1. a-Ge0.26Se0.56S0.18: r2SCAN (remark: a learned potential made the glass) static dielectric constant 6.902
2. a-Al0.54La0.31Si0.15O1.575: r2SCAN (remark: a learned potential made the glass) static dielectric constant 13.116